Calculated properties

La5Pt2N2 (Ima2)
functional: r2SCAN+rVV10
states at the Fermi level per eV per atom of its element (La 5d): 0.74
states at the Fermi level per eV per atom of its element (La 4f): 0.062
states at the Fermi level per eV per atom of its element (Pt 5d): 0.14
states at the Fermi level per eV per atom of its element (N 2p): 0.083

Al2GaY (Cmcm, No. 63)
functional: r²SCAN
states at the Fermi level per eV per atom of its element (Y 4d): 1.09
states at the Fermi level per eV per atom of its element (Ga 4s): 0.041
states at the Fermi level per eV per atom of its element (Ga 4p): 0.20
states at the Fermi level per eV per atom of its element (Al 3p): 0.48

Mg2RuGe (P63/mmc)
functional: r²SCAN
states at the Fermi level per eV per atom of its element (Ru 4d): 0.91
states at the Fermi level per eV per atom of its element (Ge 4s): 0.046
states at the Fermi level per eV per atom of its element (Ge 4p): 0.60

ZnPt3Y2Ge4 (P-4m2, No. 115)
functional: r²SCAN
states at the Fermi level per eV per atom of its element (Y 4d): 0.35
states at the Fermi level per eV per atom of its element (Pt 5d): 0.18
states at the Fermi level per eV per atom of its element (Zn 3d): 0.011
states at the Fermi level per eV per atom of its element (Ge 4s): 0.037
states at the Fermi level per eV per atom of its element (Ge 4p): 0.25

Rb5Np2Cl12 (P-1)
functional: r2SCAN+U
states at the Fermi level per eV per atom of its element (Np 6d): 0.041
states at the Fermi level per eV per atom of its element (Np 5f): 3.68
states at the Fermi level per eV per atom of its element (Cl 3p): 0.082

Cu3IrSr2Ge4 (P-4m2, No. 115)
functional: r²SCAN
states at the Fermi level per eV per atom of its element (Sr 4d): 0.39
states at the Fermi level per eV per atom of its element (Ir 5d): 0.76
states at the Fermi level per eV per atom of its element (Cu 3d): 0.13
states at the Fermi level per eV per atom of its element (Ge 4s): 0.056
states at the Fermi level per eV per atom of its element (Ge 4p): 0.41

NbTi2C2 (C2/c, No. 15)
functional: r²SCAN
states at the Fermi level per eV per atom of its element (Ti 3d): 0.66
states at the Fermi level per eV per atom of its element (Nb 4d): 0.62
states at the Fermi level per eV per atom of its element (C 2p): 0.10

BiNi2Hf2 (P4/mbm, No. 127)
functional: r²SCAN
states at the Fermi level per eV per atom of its element (Hf 5d): 0.45
states at the Fermi level per eV per atom of its element (Ni 3d): 0.20
states at the Fermi level per eV per atom of its element (Bi 6s): 0.027
states at the Fermi level per eV per atom of its element (Bi 6p): 0.12

Au2Ba2P (C2/m, No. 12)
functional: r2SCAN+rVV10
states at the Fermi level per eV per atom of its element (Ba 5d): 0.52
states at the Fermi level per eV per atom of its element (Au 5d): 0.059
states at the Fermi level per eV per atom of its element (P 3p): 0.44

PdRh3B2 (Pm, No. 6)
functional: r²SCAN
states at the Fermi level per eV per atom of its element (Rh 4d): 1.11
states at the Fermi level per eV per atom of its element (Pd 4d): 0.46
states at the Fermi level per eV per atom of its element (B 2p): 0.12

CoCu7Sr2Ba6O24 (Pmm2, No. 25)
functional: r²SCAN
states at the Fermi level per eV per atom of its element (Ba 5d): 0.020
states at the Fermi level per eV per atom of its element (Sr 4d): 0.020
states at the Fermi level per eV per atom of its element (Cu 3d): 0.27
states at the Fermi level per eV per atom of its element (Co 3d): 0.22
states at the Fermi level per eV per atom of its element (O 2p): 0.47

In6Pd3Ba2 (P-62m, No. 189)
functional: r²SCAN
states at the Fermi level per eV per atom of its element (Ba 5d): 0.42
states at the Fermi level per eV per atom of its element (Pd 4d): 0.17
states at the Fermi level per eV per atom of its element (In 5s): 0.052
states at the Fermi level per eV per atom of its element (In 5p): 0.48